Calculated properties

ZrRu2Zn (P4/mmm, #123) | r2SCAN meta-GGA | average on-site plus induced spin moment μs per Ru 0.29 μ_B
Sr2ZrIrO6 (I4/m, #87) | r2SCAN meta-GGA | average on-site plus induced spin moment μs per Ir 0.99 μ_B
ZnGaCrO4 (Imma) | r2SCAN+U | average on-site plus induced spin moment μs per Cr 3 μ_B
SrEu2(AsO4)2 (R-3m, #166) | r2SCAN+U | average on-site plus induced spin moment μs per Eu 6.99 μ_B
Ba2GaSn (P21/m, #11) | r2SCAN meta-GGA | average on-site plus induced spin moment μs per Ga 0.55 μ_B
MoCo2Zn2 (Cmmm, #65) | r2SCAN meta-GGA | average on-site plus induced spin moment μs per Co 1.26 μ_B
La2CrSbO7 (Imma, #74) | r2SCAN+U | average on-site plus induced spin moment μs per Cr 3 μ_B
Na2PaMoO6 (C2/m, #12) | r2SCAN meta-GGA | average on-site plus induced spin moment μs per Mo 1 μ_B
FeGa2SnO6 (P1) | r2SCAN+U | average on-site plus induced spin moment μs per Fe 4 μ_B
Eu3Si2S8 (R-3c, #167) | r2SCAN+U | average on-site plus induced spin moment μs per Eu 6.32 μ_B
Mo2Fe (I4/mcm, #140) | r2SCAN meta-GGA | average on-site plus induced spin moment μs per Fe 0.85 μ_B
Li2MnVF6 (R3, #146) | r2SCAN+U | average on-site plus induced spin moment μs per Mn 5 μ_B | average on-site plus induced spin moment μs per V 3 μ_B
Ba2CoF6 (C2/m, #12) | r2SCAN+U | average on-site plus induced spin moment μs per Co 3 μ_B
Ba2AcRhO6 (C2/m) | r2SCAN meta-GGA | average on-site plus induced spin moment μs per Rh 1.99 μ_B
LaHgTc2O8 (P-3m1) | r2SCAN meta-GGA | average on-site plus induced spin moment μs per Tc 0.50 μ_B
CaAc2VO6 (P21/c) | r2SCAN+U | average on-site plus induced spin moment μs per V 1 μ_B
EuReH9 (P63/mmc, #194) | r2SCAN+U | average on-site plus induced spin moment μs per Eu 7 μ_B
TaVO4 (C2/m) | r2SCAN+U | average on-site plus induced spin moment μs per V 2 μ_B
BaEuMgAs2 (Cmc21, #36) | r2SCAN+U | average on-site plus induced spin moment μs per Eu 6.97 μ_B
YSc2Te (Cmcm, #63) | r2SCAN meta-GGA | average on-site plus induced spin moment μs per Y 0.24 μ_B | average on-site plus induced spin moment μs per Sc 0.33 μ_B
CaFe2Al10 (Cmcm) | r2SCAN meta-GGA | average on-site plus induced spin moment μs per Fe 0.91 μ_B
Co2FeGeO6 (R3, #146) | r2SCAN+U | average on-site plus induced spin moment μs per Fe 5 μ_B
CsTmCoS3 (Cmcm) | r2SCAN meta-GGA | average on-site plus induced spin moment μs per Co 2.85 μ_B
NiGa2VO6 (C2/c, #15) | r2SCAN+U | average on-site plus induced spin moment μs per Ni 2 μ_B | average on-site plus induced spin moment μs per V 1 μ_B